Calculated properties

NP3Se4Y8 in R-3m was studied in r2SCAN, where its permittivity at 633 nm (ε1) equals 1.7 and its permittivity at 633 nm (ε2) equals 3.1.
Within r2SCAN+SOC, holes in BaLiSb in P63/mmc (remark: The undoped crystal's own electrons and holes change the coefficient by 10 μV/K or more up to 10¹⁸ per cm³ at 900 K, and the second set's often at heavier doping and lower temperature too. Those values hang on the gap, and on giving electrons and holes the same relaxation time. r2SCAN usually makes a gap too narrow. HSE06 gives these bands a gap of 1.04 eV) is found to have a Seebeck coefficient at 600 K (doping 1e+18 per cm³) of 500 μV/K, a Seebeck coefficient at 600 K (doping 1e+19 per cm³) of 306 μV/K, a Seebeck coefficient at 600 K (doping 1e+20 per cm³) of 134 μV/K and a Seebeck coefficient at 600 K (doping 1e+21 per cm³) of 41 μV/K.